First-principles data

## Lu₂Zn₂O₅ in #15
r²SCAN results
magnetic moment: 0.00 μB/atom

## Gd₁₂Mg₃Al₁₀Si₆O₄₈ in #148
r²SCAN results
remark: the magnetic order is undecided
magnetic moment: 0.00 μB/atom

## ZrTiMn2Cu8Ga4 in I4/mmm
OFR2 results
magnetic moment: 0.51 μB/atom

## SnS₃ in #147
r2SCAN+rVV10 results
magnetic moment: 0.00 μB/atom

## Ba₂MgFeO₆ in #225
r2SCAN+U results
magnetic moment: 0.40 μB/atom

## WFe₅Pt₆ in #65
r²SCAN results
magnetic moment: 1.34 μB/atom

## Ce7FeBr12 in R-3
r2SCAN+rVV10 results
magnetic moment: 0.00 μB/atom

## Co₂NiAl₄ in #160
PBEsol results
magnetic moment: 0.16 μB/atom

## Pd₇Pt₂ in #162
r²SCAN results
magnetic moment: 0.40 μB/atom

## CuSn(PO₄)₂ in #11
r²SCAN results
magnetic moment: 0.00 μB/atom

## Hf₃MnNi₁₂ in #123
r²SCAN results
magnetic moment: 0.34 μB/atom

## Cs2PdF5 in P4/mmm
r²SCAN results
magnetic moment: 0.00 μB/atom